Simulation summary

When the (110) surface of Ca-Au-Sn compound Ca2AuSn (No. 123) is calculated with the study of adsorption in BEEF-vdW (on RPBE's structures), the BEEF-vdW error estimate for E_ads(H) is 0.16 eV, the Bayesian error estimate for the CO adsorption energy (BEEF-vdW) is 0.19 eV and the BEEF-vdW error estimate for the adsorption energy of H relative to that of CO is 0.11 eV.